{"formula": "Ba₆ZrO₈", "sg": "Fm3̄m", "xc": "SevenNet-0 (machine-learned potential)", "mean atomic volume [Å³ per atom]": 21}
{"formula": "Li₄Y₃USe₈", "sg": "R3̄m", "xc": "r2SCAN meta-GGA", "electron effective mass for density of states calculations [m_e]": 0.91, "N_C (300 K) [per cm³]": 2.2e+19, "separation between the lowest conduction band and the next one of the same spin [eV]": 0.00, "hole effective mass [m_e]": 20, "density of states effective mass of holes [m_e]": 11, "N_v at room temperature [per cm³]": 8.7e+20}
{"formula": "GaAlP₂", "sg": "Pmm2", "xc": "DFT (PBEsol)", "mean atomic volume [Å³ per atom]": 20}
{"formula": "vanadium pentachloride", "sg": "P1̄", "xc": "r2SCAN+rVV10", "energy above the convex hull [meV/atom]": 0.0, "cohesive energy E_c [eV atom⁻¹]": 3.19, "density ρ [g/cm³]": 2.69}
{"formula": "B-type scandium oxide", "sg": "C2/m", "case": "neutral V(Sc) defect, under Sc-rich conditions, 4i site with fractional coordinates 0.14, 0, 0.49", "xc": "r2SCAN meta-GGA", "defect formation enthalpy ΔH_f [eV]": 12.8}
{"formula": "CoMnGaO₄", "sg": "P4₁22", "xc": "r2SCAN+U", "in-plane (ab) hole effective mass [m_e]": 9.4, "hole eff. mass (c direction) [m_e]": 1.1}
{"formula": "WSSe", "sg": "Pnma", "case": "sheet, 2 layers", "xc": "rVV10", "cleaving energy [J m-2]": 0.5}
{"formula": "amorphous Ge35Si26Se39", "xc": "r2SCAN with HSE06's shift", "remark": "a learned potential made the glass", "refractive index n at λ = 1550 nm": 3.443}